Computed values

- Ce3 K1 S6 in P21/m, no. 11: r²SCAN+rVV10 degree of spin polarization of the current 26 %
- AlGa2PAs2 in I-4m2, +3% uniaxial strain along [100]: DFT (r2SCAN) volume per atom 22.3 Å^3/atom
- Sb2 Sc5 in Cmcm, no. 63: DFT (r2SCAN) number of 3d electrons per scandium atom in filled states 1.9, band center ε_3d − E_F of occupied Sc states -1.37 eV, number of 5s electrons per antimony atom in filled states 1.6, band center ε_5s − E_F of occupied Sb states -10.08 eV, number of 5p electrons per antimony atom in filled states 4.1, band center ε_5p − E_F of occupied Sb states -3.34 eV
- In1 O6 Rh1 Sr3 in R-3c, no. 167: DFT (r2SCAN) average electron effective mass 0.46 m₀
- Nb5 Ta4 Ti2 in P-1, no. 2: DFT (r2SCAN) principal component of the electric field gradient at the titanium site -1.40 ×10²¹ V/m², Ti quadrupolar asymmetry parameter η_Q 0.76, Ti NQCC (absolute value) 8.38 MHz, highest nuclear quadrupole resonance frequency of titanium 1.69 MHz
- Ag1 Nb2 Te4 in Pm, no. 6: r²SCAN+rVV10 average Ag Bader charge 0.16 e, average Nb Bader charge 1.06 e, average Te Bader charge -0.57 e
- rhombohedral NaRhO2(0001) on tetragonal AlInP2(112) [zincblende (110)]: r²SCAN+rVV10 work of separation W_sep 0.570 J m-2, smallest cross-interface atomic separation 2.77 Å, interfacial dipole energy -2.69 eV
- Fm-3m CoSi2(110) on I41/a BaMoO4(112), fit 2: r²SCAN+rVV10 with HSE06 band edges (remark: this method failed a lab check: a barrier's change between two metals on one substrate) Schottky barrier Φ_n 1.30 eV, Schottky barrier Φ_p 4.22 eV
- zinc-blende BAs in F-43m, no. 216, Ge hopping between interstitial positions, charge state +2: DFT (r2SCAN) (remark: In r2SCAN a form with the displaced host atom further from the guest, or the host further rearranged, lies up to 0.7 eV below the lowest compact form) migration barrier in all three dimensions 1.94 eV
- Ca2 Ga1 Ge4 Ni3 in P-4m2, no. 115, neutral v(Ni) (4-fold site), 30-atom cell, from the pure elements: r²SCAN+rVV10 E_f 0.68 eV
- ZrSi2/InP(100) contact: r²SCAN with HSE06 band edges (remark: this method failed a lab check: a barrier's change between two contacts on one III–V crystal; this method failed a lab check: a barrier's change between two nitrides or other such compounds on Si or Ge) Schottky barrier Φ_n 0.292 eV, Schottky barrier Φ_p 1.04 eV
- Ba2 F6 Zn1 in I4/mmm, no. 139: hybrid DFT (HSE06) calculated E_gap 7.34 eV
- Ca1 Hf1 N2 in P4/nmm, no. 129: PET-OMat-S (machine-learned potential) lowest ω_opt(Γ) (< 0 if imaginary) -39.77 cm-1
- ordered Mg0.125Cd0.875O in P3m1, no. 156: hybrid DFT (HSE06) calculated E_gap 1.46 eV
- CaZrRh2 in P4/mmm: DFT (r2SCAN) reflectance trough wavelength 420 nm, reflectance at the local minimum of the reflection spectrum 36 %
- C4 Mn5 V7 in P4/mmm, no. 123: DFT (r2SCAN) calculated E_gap 0.00 eV